Calculated properties

PBEsol run on YTh3C2As2 (R-3m) finished: volume of the unit cell (hexagonal axes, 24 atoms) = 521.5 Å³
BEEF-vdW run on P-phase NaNbO3 finished: unit cell volume (40 atoms) = 497.2 Å³
PBEsol run on CSi7 (R-3m) finished: volume of the unit cell (hexagonal axes, Z = 6) = 881.1 Å³
PBEsol run on Si5CGe4 (R3m, no. 160) finished: unit-cell volume (hexagonal axes) = 569.5 Å³, number of atoms in the cell = 30
r²SCAN+rVV10 run on Cs4AgBr2Cl (P2/m, no. 10) finished: unit cell volume (8 atoms) = 372.9 Å³, volume per atom = 46.61 Å³
PBEsol run on Ni7AuIn4 (P-6m2, no. 187) finished: volume of the conventional unit cell (Z = 1) = 170.5 Å³
MACE-MPA-0 (machine-learned potential) run on Pb2MgS3 (I4/mmm, no. 139) finished: volume of the unit cell = 298.5 Å³, number of formula units Z = 2
r2SCAN run on AgSiF6 (P21, no. 4) finished: volume of the unit cell = 258.2 Å³, number of atoms in the cell = 16
LDA run on GaN finished: unit-cell volume = 44.69 Å³, number of formula units Z = 2, volume per atom = 11.17 Å³
PET-MAD-S 1.6 (machine-learned potential) run on LiZrRhSn (F-43m, no. 216) finished: unit cell volume = 269.2 Å³, number of atoms in the cell = 16, volume per atom = 16.83 Å³
PBE+U run on LiSrMn2F8 (I422, no. 97) finished: cell volume = 323.5 Å³, number of formula units Z = 2, volume per atom = 13.48 Å³
r2SCAN run on BaMgGe (P4/nmm) finished: unit cell volume = 172.7 Å³, number of atoms in the cell = 6
rev-vdW-DF2 run on Li2IrBr5Cl (P1, no. 1) finished: unit-cell volume = 212.7 Å³, number of formula units Z = 1, volume per atom = 23.63 Å³
HSE06 run on VPt3 (Pmmn, no. 59) finished: volume of the conventional unit cell = 115.5 Å³, number of atoms in the cell = 8
vdW-DF2 run on Mg5TaO6 (C2/m, no. 12) (remark: doubtful: a missing or small moment may come from starting with too little spin, or none) finished: volume of the unit cell (24 atoms) = 254.0 Å³
r²SCAN+D3(BJ) run on ordered CdBr1.25Cl0.75 (Pm, no. 6) finished: cell volume = 330.4 Å³, number of atoms in the cell = 12, volume per atom = 27.53 Å³